First-principles data

SrAg4In4 (I4/m)
functional: DFT (r2SCAN)
interband contribution to ε_2 at 3 eV: 8.2
interband contribution to ε_2 at 5 eV: 2.9